[optB86b-vdW] C15 LaPt₂ (Fd3̄m, cubic): unit-cell edge length a = 7.803 angstrom [experimental value: a = 7.776 Å (C15)]
[r2SCAN meta-GGA] TiTcRhSn (F-43m): number of 5s electrons per tin atom in filled states = 1.3, tin 5s band centre (filled states only, Fermi level at zero) = -9.23 eV, number of 5p electrons per tin atom in filled states = 2.8, tin 5p band centre (filled states only, Fermi level at zero) = -4.54 eV
[HSE06 + SOC] beta-Ge3N4 (P63/m), holes: peak relaxation-time-normalized power factor at room temperature = 16 ×10¹⁰ W/(m K² s), peak relaxation-time-normalized power factor at 600 K = 31 ×10¹⁰ W/(m K² s), peak relaxation-time-normalized power factor at 900 K = 40 ×10¹⁰ W/(m K² s)
[HSE06 hybrid DFT] Zr₂NbSi₂ (P4/mbm, tetragonal): density of states within about 0.4 eV of the Fermi energy = 0.374 states/eV per atom